DFT results

According to r2SCAN+rVV10, TlAgThCl<sub>6</sub> (P-31c) has a highest Th NQR frequency of 114 MHz, a V<sub>zz</sub> at the Cl nucleus of -3.68 ×10²¹ V/m², an EFG asymmetry (Cl) of 0.40, an absolute value of eQV_zz/h at the chlorine nucleus of 7.27 MHz and a highest Cl NQR frequency of 3.73 MHz.